Pd3Y2Ge4 (space group Cmce) | r2SCAN meta-GGA | reflectance at 450 nm 49 % | reflectance at 550 nm 55 % | reflectance at 633 nm 59 % | reflectance at 650 nm 59 %
Hf4SrSe8 (space group R-3m) | r2SCAN+rVV10 | reflectance at 450 nm 34 % | reflectance at 550 nm 32 % | reflectance at 633 nm 23 % | reflectance at 650 nm 22 %
AuScGe (space group P63mc) | r2SCAN meta-GGA | reflectance at 450 nm 56 % | reflectance at 550 nm 53 % | reflectance at 633 nm 51 % | reflectance at 650 nm 51 %
La4GeBiTe2 (space group P2/m) | r2SCAN+rVV10 | reflectance at 450 nm 34 % | reflectance at 550 nm 34 % | reflectance at 633 nm 31 % | reflectance at 650 nm 31 %
Cu3ScY2 (space group P4/mmm) | r2SCAN meta-GGA | reflectance at 450 nm 33 % | reflectance at 550 nm 40 % | reflectance at 633 nm 48 % | reflectance at 650 nm 52 %
Pd2Au2In (space group C2/m) | r2SCAN meta-GGA | reflectance at 450 nm 48 % | reflectance at 550 nm 55 % | reflectance at 633 nm 59 % | reflectance at 650 nm 60 %
Cu2NiCa (space group R-3m) | r2SCAN meta-GGA | reflectance at 450 nm 57 % | reflectance at 550 nm 59 % | reflectance at 633 nm 58 % | reflectance at 650 nm 59 %
MnFe2NiN (space group P4/mmm) | r2SCAN meta-GGA | reflectance at 450 nm 48 % | reflectance at 550 nm 46 % | reflectance at 633 nm 45 % | reflectance at 650 nm 45 %
Y2Ni5Si4 (space group Fmmm) | r2SCAN meta-GGA | reflectance at 450 nm 39 % | reflectance at 550 nm 36 % | reflectance at 633 nm 41 % | reflectance at 650 nm 44 %
Sr3Pt3Ga8 (space group C2/m) | r2SCAN meta-GGA | reflectance at 450 nm 55 % | reflectance at 550 nm 61 % | reflectance at 633 nm 60 % | reflectance at 650 nm 60 %
WLaN3 (space group Amm2) | r2SCAN meta-GGA | reflectance at 450 nm 36 % | reflectance at 550 nm 32 % | reflectance at 633 nm 30 % | reflectance at 650 nm 30 %
Sn6Mg6Ba (space group Immm) | r2SCAN meta-GGA | reflectance at 450 nm 69 % | reflectance at 550 nm 67 % | reflectance at 633 nm 63 % | reflectance at 650 nm 63 %
IrTi3Zr2 (space group P63/mmc) | r2SCAN meta-GGA | reflectance at 450 nm 49 % | reflectance at 550 nm 53 % | reflectance at 633 nm 62 % | reflectance at 650 nm 64 %
SnIn7Ba2 (space group P-4m2) | r2SCAN meta-GGA | reflectance at 450 nm 64 % | reflectance at 550 nm 59 % | reflectance at 633 nm 59 % | reflectance at 650 nm 59 %
Ni2Si (space group P4/nmm) | r2SCAN meta-GGA | reflectance at 450 nm 54 % | reflectance at 550 nm 54 % | reflectance at 633 nm 55 % | reflectance at 650 nm 56 %
Y2Ni3Si (space group P63/mmc) | r2SCAN meta-GGA | reflectance at 450 nm 53 % | reflectance at 550 nm 53 % | reflectance at 633 nm 53 % | reflectance at 650 nm 53 %